In3AlSb4(210) surface (P-43m), top layer half a plane of In, then Sb by r²SCAN+rVV10 => specific surface energy 0.80 J/m²
LaGaF6 (Fm-3m) by SevenNet-l3i5 (machine-learned potential) (remark: without LO-TO splitting) => top zone-centre optical mode 613 cm⁻¹
RhAsO4 (I41md) by DFT (r2SCAN) => highest infrared-active longitudinal optical mode frequency 849 cm⁻¹
Mo3N2 (R-3c) by DFT (r2SCAN) => G 149 GPa, elastic modulus (E) 388 GPa, ν 0.30, mass density 9.26 g cm⁻³, inverse volume compressibility 332 GPa, universal anisotropy index A^U 0.06
CeB2C (R-3m) by DFT (r2SCAN) => logarithmic volume derivative of the magnetic moment 4.59, inverse volume compressibility 154 GPa
La3N2S (P-3m1) by DFT (r2SCAN) => S 3p orbital occupancy per atom 4.6, S 3p-band center vs. E_F (occupied states) -4.08 eV
Ba3Cu3Sc3InO12 (I222) by hybrid DFT (HSE06) => theoretical smallest direct gap 3.78 eV
Tl2Ba2AgO6 (C2/m) by DFT (r2SCAN) => average net Bader charge per Tl atom 1.34 e, average net Bader charge per Ag atom 0.98 e, average net Bader charge per Ba atom 1.59 e, average net Bader charge per O atom -1.14 e
BaNiO3 (P63cm) by HSEsol => theoretical smallest direct gap 3.40 eV, mass density 6.33 g cm⁻³, energy relative to the most stable decomposition products -46 meV per atom
C16H20S2 (P-1) by r²SCAN+D3(BJ) => theoretical bandgap 2.68 eV
Tm4O4(BO3)Cl (P21/c), Cl on the O site, Wyckoff 4e, fractional coordinates (0.18, 0.12, 0.28), defect formation energy minimized over allowed chemical potentials by r²SCAN with HSE06 band edges => energy of defect formation with the Fermi level at the gap centre 1.50 eV
Fe11Si (Cmmm) by DFT (PBEsol) => net magnetic moment μ 1.92 μB per atom
Y2MgSe4 spinel, F-on-Se substitution by r²SCAN+rVV10 with HSE06 band edges => (+/0) CTL above the VBM 2.13 eV, (+/0) CTL below the CBM 0.04 eV
PtTe2/HfS2 vdW heterojunction by r²SCAN+rVV10 (remark: unreliable, as it has next to no gap) => interface binding energy 14.78 meV/Å^2, interfacial distance 3.484 Å, interlayer dipole step -0.266 eV
Cu15Fe3Sc16AlTiO38N (Cm) by r²SCAN+U => G 48 GPa, elastic modulus (E) 131 GPa
MnGe5Te6Se (R3m), double counting: fixed, bands: r2scan, kelvin: 600 by r²SCAN+DMFT at 600 K with a fixed double counting, paramagnetic, with an assumed rate for phonons (remark: with mostly assumed scattering) => DMFT-calculated specific electrical resistance at 600 K 194 micro-ohm cm, DMFT Seebeck coefficient at 600 K 23 μV K⁻¹
CaLa3Ni14 (R3m) by r²SCAN with spin–orbit coupling => magnetic anisotropy constant K 0.051 MJ/m³, magneto-crystalline anisotropy energy E_MCA 0.0082 meV per magnetic atom, spin magnetisation 0.15 T
RbHfF5 (Cmce), Ba on Rb's site by r²SCAN with HSE06 band edges (remark: further charges may be stable) => number of unpaired electrons in the +1 charge state 0.00, number of unpaired electrons in the 0 charge state 1
1T-RhTe2 (P-3m1) by DFT (r2SCAN) => superconducting gap Δ 0.63 meV, relative width of the superconducting gap distribution 37 %, London magnetic penetration depth 54 nm, SC coherence length (ξ) 120 nm, electronic specific heat coefficient γ including electron-phonon enhancement 7.5 mJ/(K² mol of formula units), total DOS at the Fermi level (both spins) 0.57 per eV per atom
Cr5O12 (Pbcn) by r²SCAN+U => formation energy relative to the convex hull 15 meV per atom, mass density 3.71 g cm⁻³
Au3Sn2Bi2 (C2/m), As-on-Bi substitution, dopant: As, 12.5% by DFT (PBEsol) => density of states within about 0.4 eV of the Fermi energy 0.393 states/eV per atom
Sr2Au4GaSi3 (P-4m2) by DFT (r2SCAN) => principal EFG component V_zz at the Sr site 2.14 ×10²¹ V/m², (V_xx − V_yy)/V_zz at the Sr site 0.40, absolute value of eQV_zz/h at the strontium nucleus 15.8 MHz, highest NQR transition frequency for Sr 2.60 MHz, principal EFG component V_zz at the Ga site -5.19 ×10²¹ V/m², (V_xx − V_yy)/V_zz at the Ga site 0.00
SrMnF6 (P-31c) by r²SCAN+U shifted to the HSE06 gap => long-wavelength index of refraction 1.55, high-frequency dielectric constant 2.42, real part of the complex refractive index at 589 nm 1.57, Δn(λ → ∞) 0.008, birefringence Δn at 589 nm 0.009, Abbe number 41
NaSr3Gd(PO4)3F (P-3) by DFT (r2SCAN) => phonon cut-off frequency ν_max 1134 cm⁻¹, mean phonon frequency 418 cm⁻¹, Debye temperature from the mean lattice vibrational frequency 802 K, maximum phonon gap 331 cm⁻¹, zero-point energy 77.8 meV per atom, mass-specific isochoric heat capacity at 298 K 0.501 J/g·K